Calculated properties

NbS$_4$W [#187]
functional: PBE+D3(BJ)
unit-cell volume: 108.0 Å³
number of atoms in the cell: 6
volume per atom: 18.01 Å³

AgRe$_2$ [#65]
functional: PET-MAD-S 1.6 (machine-learned potential)
remark: doubtful: it relaxed to a cell whose proportions differ from the given one's by over 8%
unit cell volume: 185.5 Å³
number of formula units Z: 4